Simulation summary

Within r2SCAN, tetragonal Zr₈N₅ in No. 115 is found to have a root mean square Fermi speed of 0.41 ×10⁶ m/s, a coupling weighted logarithmic mean phonon energy of 25 meV, a coupling weighted root mean square phonon energy of 36 meV, a lambda times mean square phonon energy of 500 meV², a phonon energy below which half of lambda lies of 23 meV and a highest phonon energy of 69 meV. Within r2SCAN+rVV10 with HSE06 band edges, a monoclinic Y₂MoO₆(010)/cubic Rb₂S(110) heterostructure is found to have a valence offset (film less substrate) of -1.72 eV and a conduction offset (film less substrate) of -1.35 eV. Within r2SCAN+rVV10 with HSE06 band edges, a lanthanum atom occupying a barium lattice site (La_Ba) in orthorhombic GaYBa₂Te₅ in No. 36 (site 4a at 0 0.13 0.36) is found to have a transition level above valence band (+1/0) of 1.06 eV and a transition level below conduction band (+1/0) of 0.02 eV. Within HSE06, the (100) surface of Zn4SeS3 in P-43m (ending in half a plane of Zn over SeS, from the bulk band edges) is found to have a surface ionization energy of 6.13 eV. Within r2SCAN+rVV10, monoclinic AlYBaS₄ in No. 11 is found to have a field gradient Vzz (Al) of 0.83 ×10²¹ V/m², a field gradient's asymmetry (Al) of 0.52, a quadrupole coupling size (Al) of 2.93 MHz and a highest NQR line (Al) of 0.839 MHz. rhombohedral BSeF in No. 160 was studied in r2SCAN and r2SCAN+rVV10 (remark: signs depend on the cell's orientation), where its ions' part of the Pockels coefficient (r51) equals 0.85 pm/V, its ions' part of the Pockels coefficient (r33) equals -0.59 pm/V, its ions' part of the Pockels coefficient (r22) equals 0.71 pm/V and its ions' part of the Pockels coefficient (r13) equals 0.10 pm/V. O vacancy in amorphous Ga2O3 (mean over sites, Fermi level at the valence band's top, against O2 molecules) was studied in r2SCAN (remark: the same calculation in HSE06 failed its lab check; a learned potential made the glass), where its formation energy (charge +2) equals -0.51 eV, its formation energy (charge +1) equals 2.16 eV, its formation energy (charge 0) equals 3.74 eV, its formation energy (charge -1) equals 7.40 eV and its formation energy (charge -2) equals 10.43 eV. P_Si at the A-type NiSi₂/Si(111) interface (1.95×10¹⁴ per cm²) was studied in r2SCAN (remark: the Fermi level reaches a band edge; a lone dopant may differ; an idealized interface; this method failed its lab check), where its electron barrier equals 0.03 eV and its hole barrier equals 0.75 eV. tetragonal NiSi₃P₄ in No. 121 was studied in r2SCAN, where its mean electronic permittivity equals 16.02. Selenium on the tellurium site (Se_Te) in rhombohedral Zn₂TeSe in No. 160 (in the growth that favours it most) was studied in r2SCAN+rVV10 with HSE06 band edges, where its formation energy with Fermi level at valence band top (charge 0) equals 0.02 eV. monoclinic PdAs₂S₄ in No. 14 was studied in r2SCAN+rVV10, where its density equals 3.98 g/cm³, its energy above competing phases equals 165 meV/atom and its cohesive energy equals 3.36 eV/atom. Within r2SCAN+rVV10, P63/mmc La(0001) on P-3m1 SrZn2As2(0001) (remark: this method failed a lab check: work of separation) is found to have a work of separation of 2.02 J/m².